First-principles data

formula, space group, system, functional, remark, result
antifluorite K2Se, -, temperature: 300 K, r2SCAN+rVV10, -, median mean free path of heat-carrying phonons 14 nm; median heat-carrier speed 1.9 km s⁻¹; median lifetime of the phonons responsible for heat conduction 6.6 ps
Sr3SiO5, "I4/mcm, tetragonal", "(100) surface plane, Sr-terminated, with 2 O beneath", DFT (r2SCAN), -, displacement of surface strontium atoms away from the middle of the slab -0.21 Å
monoclinic Ni3Sn4(001) on hexagonal SrAs(10-10), -, -, r2SCAN+rVV10, this method failed a lab check: work of separation, work of separation W_sep 1.31 J m-2
sodium potassium chloride (NaK2Cl3), "I4/mmm, tetragonal", -, PET-OMat-S (machine-learned potential), -, volume per atom 29.7 A^3/atom
cesium rubidium gold hydride (Cs4RbAu2H), "C2/m, monoclinic", -, DFT (r2SCAN), -, L* (CIELAB colour) 33; CIE a* 20; CIELAB yellow-blue coordinate b* 3; metric chroma C*ab 21
WN2, P6422, -, DFT (r2SCAN), -, highest LO frequency of the IR-active modes 1079 cm-1
barium bismuth oxide (Ba2BiO4), "C2, monoclinic", -, DFT (r2SCAN), -, shortest Bi–O bond length 2.11 Å; shortest Ba–O bond length 2.50 Å
silver vanadium sulfide (Ag3VS4), "Pmn2_1, orthorhombic", free holes, r2SCAN with spin–orbit coupling, "The undoped crystal's own electrons and holes change the coefficient by 10 μV/K or more up to 10¹⁸ per cm³ at 600 K and up to 10¹⁹ at 900 K, and the second set's often at heavier doping and lower temperature too. Those values hang on the gap, and on giving electrons and holes the same relaxation time. r2SCAN usually makes a gap too narrow. HSE06 gives these bands a gap of 1.38 eV", highest power factor normalised by the relaxation time at 300 K 6.1 ×10¹⁰ W/(m K² s); highest power factor normalised by the relaxation time at 600 K 13 ×10¹⁰ W/(m K² s); highest power factor normalised by the relaxation time at 900 K 20 ×10¹⁰ W/(m K² s)
amorphous In0.79Ga0.14W0.07O1.605, -, -, DFT (r2SCAN), a learned potential made the glass, static k value 16.338
Y4CO3, "P2/c, monoclinic", -, DFT (r2SCAN), -, Y 4d orbital occupancy per atom 1.7; band center ε_4d − EF of occupied Y states -3.98 eV; C 2p orbital occupancy per atom 3.3; band center ε_2p − EF of occupied C states -2.76 eV; O 2p orbital occupancy per atom 4.9; band center ε_2p − EF of occupied O states -6.30 eV
intermetallic Ni3CuAl2, "P4/mmm, tetragonal", -, WC, -, average DOS within approximately ±0.2 eV of the Fermi level 0.511 states/eV per atom
Zr-umbite (K2ZrSi3O9·H2O), -, -, r2SCAN shifted to the HSE06 gap, -, direct-transition absorption onset at α = 1 × 10⁴ cm⁻¹ 7.08 eV; calculated absorption edge offset above Eg 0.27 eV; direct-transition absorption onset at α = 10 × 10⁴ cm⁻¹ 7.20 eV; direct-transition absorption coefficient α(589 nm) 0.00 per μm; ideal solar cell efficiency for a 0.5 μm thick absorber with direct absorption only 0.0 %
Ba8AsN4, "C2/m, monoclinic", -, r2SCAN+rVV10, -, shear modulus μ 6.3 GPa; tensile modulus 17.4 GPa; Poisson's ratio σ 0.39; mass density 4.78 g/cm³; bulk modulus −V(∂P/∂V) 26.2 GPa; AU 14
RhTe2/1L BiOI junction, -, -, r2SCAN+rVV10 with HSE06 band edges, "this method failed a lab check: a barrier's change between two contacts, against spectra", φBp 1.85 eV
SrIrSn3, I4mm, -, DFT (r2SCAN), -, unscreened intraband plasma energy 3.68 eV; minimum unscreened plasma energy over polarizations 3.30 eV; energy of the lowest plasmon mode 13.39 eV; solar absorptance of an opaque sample 42 %; T_lum (film thickness 10 nm) 26 %; width of the hyperbolic region 0.00 eV
cadmium indium tin arsenide (CdIn2SnAs4), "I-42m, tetragonal", (102) surface plane, RPBE, -, surface energy 0.37 J m-2